First-principles data

We ran optPBE-vdW on Zr4AuCu in Cmmm, orthorhombic and found that its V/N is 20.6 Å^3/atom.

We ran optB86b-vdW+SOC on Pu2Rh2In in P4/mbm, tetragonal and found that its net magnetization is 1.73 μ_B/atom.

When Rh4GaGe3 in R3, rhombohedral is calculated with r2SCAN, the 4s orbital population per Ge atom (occupied states) is 1.3, the normalized first moment of the occupied Ge 4s projected density of states about EF is -9.40 eV, the 4p orbital population per Ge atom (occupied states) is 2.6 and the normalized first moment of the occupied Ge 4p projected density of states about EF is -4.45 eV.

When InGa3N4(010) [Cm] [wurtzite (11-20)]/PbTiO3(100) [Pm-3m] is calculated with r²SCAN+rVV10, the ideal work of separation (W_sep) is 2.44 J/m^2, the shortest film–substrate distance is 1.96 Å and the interface dipole Δ is 0.20 eV.

When Ti3CrN4 in Pm-3m is calculated with PBEsol, the formation energy per atom is -1.58 eV/atom.

We ran r2SCAN on VSe in P63/mmc (at 300 K) and found that its lattice thermal conductivity κL of an individual 100 nm crystallite along the a axis is 10 W m-1 K-1, its b-axis lattice thermal conductivity of a single 100 nm grain is 10 W m-1 K-1 and its lattice contribution to the thermal conductivity along c within one grain of size 100 nm is 18 W m-1 K-1.

When IrS2 in Pnma is calculated with r2SCAN, the iridium phonon band centre is 159 cm-1 and the sulfur phonon band centre is 333 cm-1.

When 2H Cu3Al martensite is calculated with r2SCAN, the shear modulus is 52.4 GPa, the Young modulus is 141 GPa, the Poisson's ratio is 0.35, the theoretical density is 7.50 g/cm^3, the bulk modulus (K) is 152 GPa and the universal anisotropy index (5G_V/GR + KV/KR − 6) is 0.78. In the lab, Cu3Al (bcc, Im-3m) shows a Young's modulus of 81.4 GPa (polycrystal, 873 K).